{"formula": "Pr3Ni4Ge4", "sg": "Immm", "xc": "r²SCAN", "phonon energy below which half of the resistivity at 77 K lies [meV]": 11}
{"formula": "LaPtGe", "sg": "I4_1md", "xc": "PBEsol+SOC", "phonon energy below which half of the resistivity at 77 K lies [meV]": 7.6}
{"formula": "PtSi2", "sg": "Pnnm", "xc": "r²SCAN", "phonon energy below which half of the resistivity at 77 K lies [meV]": 12}
{"formula": "Ho2Mo2C3", "sg": "C2/m", "xc": "r²SCAN", "phonon energy below which half of the resistivity at 77 K lies [meV]": 15}
{"formula": "LaRh", "sg": "Cmcm", "xc": "r²SCAN", "phonon energy below which half of the resistivity at 77 K lies [meV]": 9.0}
{"formula": "Ta5Ge3", "sg": "I4/mcm", "xc": "r²SCAN", "phonon energy below which half of the resistivity at 77 K lies [meV]": 13}
{"formula": "Hf2NbTe2", "sg": "I4/mmm", "xc": "r²SCAN", "phonon energy below which half of the resistivity at 77 K lies [meV]": 13}
{"formula": "W2CoB2", "sg": "Immm", "xc": "PBEsol+SOC", "phonon energy below which half of the resistivity at 77 K lies [meV]": 20}
{"formula": "PtGe2", "sg": "Pnnm", "xc": "PBEsol+SOC", "phonon energy below which half of the resistivity at 77 K lies [meV]": 11}